First-principles data

r²SCAN run on Hf4TiN5 (space group I4/m), (110) surface, ending in HfN over TiN and, on the other side, ending in HfN over HfN, HfN and TiN finished: γ_avg = 2.22 J m⁻², tensile surface stress averaged over both faces and all in-plane directions = 2.4 N/m
r²SCAN run on tetragonal cobalt germanide (Co₈Ge) (space group I4/mmm, #139), (110) slab, top layer Co₂Ge, then 3 Co and, on the other side, top layer 3 Co, then 3 Co finished: γ_avg = 1.96 J m⁻², tensile surface stress averaged over both faces and all in-plane directions = 2.4 N/m
r²SCAN run on cubic cobalt gallium boride (Co₂₁Ga₂B₆) (space group Fm3̄m, #225), (111) slab, top layer 7 Co, then Co and, on the other side, top layer Co, then Ga finished: γ_avg = 2.21 J m⁻², tensile surface stress averaged over both faces and all in-plane directions = 2.2 N/m
r²SCAN run on (110)-oriented orthorhombic Co-Ga compound Co₅Ga₃ surface (space group Cmmm, #65), top layer CoGa, then CoGa and 2 Co and, on the other side, top layer CoGa, then 2 Co finished: γ_avg = 1.91 J m⁻², tensile surface stress averaged over both faces and all in-plane directions = 2.1 N/m